Calculated properties

We ran DFT (LDA) on AlGa₂Zr₆ in P-62m, no. 189 and found that its energy of formation is -0.40 eV/atom. When IrFe₃ in P2/m, no. 10 is calculated with DFT (r2SCAN), the energy of formation is -0.10 eV/atom. When Ti6NbMoC4 in R3m is calculated with DFT-PBEsol, the energy of formation is -0.62 eV/atom. We ran SCAN on NbInF3 in Pm-3m and found that its energy of formation is -1.80 eV/atom.